Calculated properties

AgCu3 in Pmm2 by DFT-PBEsol => conventional cell volume 51.16 Å³, number of atoms in the cell 4, volume per atom 12.79 Å³
GaGeSb in R-3m by HSE03 => conventional cell volume (hexagonal axes, Z = 6) 489.3 Å³